DFT results

Task: estimate the DFT (r2SCAN) result for Ge4 Ir2 La1 Y1 [No. 71].
Answer: optical dielectric constant (real part, 633 nm) 5.6 and imaginary part of the dielectric constant at a wavelength of 633 nm 14

Task: estimate the SCAN+rVV10 result for La2TiN2Se2 [I4/mmm].
Answer: cell volume per atom 18.6 A^3/atom

Q: What does HSE06 + SOC give for electron transport in Hf1 La2 O5 [No. 15]?
A: The Seebeck coefficient at 600 K and a carrier concentration of 1e+18 cm⁻³ is -552 μV K⁻¹, the Seebeck coefficient at 600 K and a carrier concentration of 1e+19 cm⁻³ is -355 μV K⁻¹, the Seebeck coefficient at 600 K and a carrier concentration of 1e+20 cm⁻³ is -170 μV K⁻¹ and the Seebeck coefficient at 600 K and a carrier concentration of 1e+21 cm⁻³ is -50 μV K⁻¹.

Q: What does DFT (r2SCAN) give for CdZnTiO4 [Cmcm]?
A: The E_f is -2.20 eV per atom.